r2SCAN predicts that Sc6As5Te (C2/m) has an E above hull of 14 meV per atom, a cohesive energy of 4.97 eV/atom, a D(EF) of 0.20 per eV per atom, an unrenormalized Sommerfeld coefficient γ0 of 5.6 mJ/(mol K²), a density of 5.02 g cm⁻³ and a ΔEf with SOC of -1.570 eV/atom.

PBEsol+DMFT gives V4Cu2CN (P-3m1) a Sommerfeld coefficient γ of 19.464 mJ/(mol K²).

PBEsol+DMFT predicts that SnCo2Sc (Pm-3m) has a Sommerfeld coefficient γ of 16.988 mJ/(mol K²).

PBEsol+DMFT predicts that a film with its surfaces parallel to the (100) planes of SnZnCo (~10 Å thick, indexed on the ordered crystal's axes) has a Sommerfeld coefficient γ of 5.823 mJ/(mol K²).

r²SCAN+rVV10, quasi-harmonic to first order, at constant pressure, with the electrons' part, if any predicts that Bi5ZnK6 (Pmmn) has a Cp(300 K) from r2SCAN of 305 J/(mol K).

r2SCAN predicts that La6Mg23As (Fm-3m) has an E above hull of 0.0 meV per atom, a cohesive energy of 2.44 eV/atom, a D(EF) of 0.68 per eV per atom, an unrenormalized Sommerfeld coefficient γ0 of 48.0 mJ/(mol K²) and a density of 3.10 g cm⁻³.

PBEsol+DMFT predicts that Ti4Si3GeS4 (I-42m) has a Sommerfeld coefficient γ of 8.00 mJ/(mol K²).

PBEsol+DMFT predicts that InPd6V (P4/mmm) has a Sommerfeld coefficient γ of 31.528 mJ/(mol K²).

PBEsol+DMFT predicts that SnNiBaGe2 (I4mm) has a Sommerfeld coefficient γ of 5.005 mJ/(mol K²).

r2SCAN predicts that Ni2La3Ge4 (C2/m) has an E above hull of 0.0 meV per atom, a cohesive energy of 4.92 eV/atom, a D(EF) of 0.57 per eV per atom, an unrenormalized Sommerfeld coefficient γ0 of 12.15 mJ/(mol K²) and a density of 6.90 g cm⁻³.

r2SCAN predicts that Al3Fe2La (P6/mmm) has an E above hull of 119 meV per atom, a cohesive energy of 4.27 eV/atom, a D(EF) of 0.59 per eV per atom, an unrenormalized Sommerfeld coefficient γ0 of 8.28 mJ/(mol K²) and a density of 5.13 g cm⁻³.

r2SCAN gives BaSrPd2As4 (Amm2) an E above hull of 8 meV per atom, a cohesive energy of 3.84 eV/atom, a D(EF) of 0.30 per eV per atom, an unrenormalized Sommerfeld coefficient γ0 of 5.60 mJ/(mol K²) and a density of 6.69 g cm⁻³.